At the r²SCAN level, Al2As5In4Sb (#156) shows a ΔH_f of -0.38 eV atom⁻¹.

At the GGA-PBEsol level, Ag2SiSe3 (Cc) shows a ΔH_f of -0.22 eV atom⁻¹.

At the LDA level, HgS3TeZn3 (#160) (remark: doubtful: it includes the strain energy of another functional's geometry) shows a ΔH_f of -0.53 eV atom⁻¹.

At the r2SCAN+rVV10 level, Ca2Cl9Rb3Sn (#164) shows a ΔH_f of -2.28 eV atom⁻¹.

At the HSE level, O4PdTi (#65) shows a ΔH_f of -1.70 eV atom⁻¹.

At the r2SCAN+rVV10 level, PbGeClF3 (P213) shows a ΔH_f of -2.15 eV atom⁻¹.

At the WC level, Ga3In2P3Sb2 (#160) (remark: doubtful: it includes the strain energy of another functional's geometry) shows a ΔH_f of -0.14 eV atom⁻¹.

According to r²SCAN, PdRu4Ti5 (#123) has a ΔH_f of -0.75 eV atom⁻¹.